With r²SCAN+U, we obtain for the barium manganese aluminum fluoride BaMnAlF7 in #15 (at 300 K) a 50% thermal conductivity accumulation frequency at 100 nm grain size of 43 cm^-1 and a 90% thermal conductivity accumulation frequency at 100 nm grain size of 371 cm^-1. With r2SCAN, we obtain for the sodium lithium lead oxide Na3LiPb2O6 in #12 (at 300 K) a 50% thermal conductivity accumulation frequency at 100 nm grain size of 59 cm^-1 and a 90% thermal conductivity accumulation frequency at 100 nm grain size of 187 cm^-1. With r2SCAN, we obtain for PdGaTeO6 in C2/c (at 600 K) a 50% thermal conductivity accumulation frequency at 100 nm grain size of 91 cm^-1 and a 90% thermal conductivity accumulation frequency at 100 nm grain size of 225 cm^-1. With r²SCAN+U, we obtain for CuCr3(PO4)4 in Pm (at 300 K) a 50% thermal conductivity accumulation frequency at 100 nm grain size of 99 cm^-1 and a 90% thermal conductivity accumulation frequency at 100 nm grain size of 197 cm^-1. With r²SCAN+U, we obtain for the manganese gallium niobium oxide MnGaNbO6 in #102 (at 600 K) a 50% thermal conductivity accumulation frequency at 100 nm grain size of 107 cm^-1 and a 90% thermal conductivity accumulation frequency at 100 nm grain size of 287 cm^-1. With r²SCAN+rVV10, we obtain for the rubidium gold telluride RbAuTe in #51 (at 300 K) a 50% thermal conductivity accumulation frequency at 100 nm grain size of 31 cm^-1 and a 90% thermal conductivity accumulation frequency at 100 nm grain size of 152 cm^-1. Calculations on P2 S8 Sr1 U1 in #135 (at 600 K) with r²SCAN+rVV10 yield a 50% thermal conductivity accumulation frequency at 100 nm grain size of 33 cm^-1 and a 90% thermal conductivity accumulation frequency at 100 nm grain size of 76 cm^-1. With r2SCAN, we obtain for CuMnZrS4 in Imma (at 300 K) a 50% thermal conductivity accumulation frequency at 100 nm grain size of 51 cm^-1 and a 90% thermal conductivity accumulation frequency at 100 nm grain size of 143 cm^-1. With r²SCAN+U, we obtain for norbergite-type Fe3BO6 (at 600 K) a 50% thermal conductivity accumulation frequency at 100 nm grain size of 90 cm^-1 and a 90% thermal conductivity accumulation frequency at 100 nm grain size of 262 cm^-1. With r2SCAN, we obtain for the bismuth zinc indium sulfide BiZnInS4 in #74 (at 300 K) a 50% thermal conductivity accumulation frequency at 100 nm grain size of 40 cm^-1 and a 90% thermal conductivity accumulation frequency at 100 nm grain size of 125 cm^-1. With r²SCAN+rVV10, we obtain for N2 O6 Pt1 in #14 (at 300 K) a 50% thermal conductivity accumulation frequency at 100 nm grain size of 48 cm^-1. With r²SCAN+U, we obtain for Ba2MnSi2O7 in P-421m (at 600 K) a 50% thermal conductivity accumulation frequency at 100 nm grain size of 48 cm^-1 and a 90% thermal conductivity accumulation frequency at 100 nm grain size of 255 cm^-1. Calculations on Y3AgSiS7 in P63 (at 600 K) with r2SCAN yield a 50% thermal conductivity accumulation frequency at 100 nm grain size of 51 cm^-1 and a 90% thermal conductivity accumulation frequency at 100 nm grain size of 115 cm^-1. With r2SCAN, we obtain for Zn2SnGeN4 in I-4 (at 300 K) a 50% thermal conductivity accumulation frequency at 100 nm grain size of 98 cm^-1 and a 90% thermal conductivity accumulation frequency at 100 nm grain size of 191 cm^-1. With r2SCAN, we obtain for Mg2 O4 Si1 in #36 (at 300 K) a 50% thermal conductivity accumulation frequency at 100 nm grain size of 156 cm^-1 and a 90% thermal conductivity accumulation frequency at 100 nm grain size of 399 cm^-1. With r²SCAN+rVV10, we obtain for Cl1 Ga1 O1 in #59 (at 300 K) a 50% thermal conductivity accumulation frequency at 100 nm grain size of 83 cm^-1 and a 90% thermal conductivity accumulation frequency at 100 nm grain size of 269 cm^-1.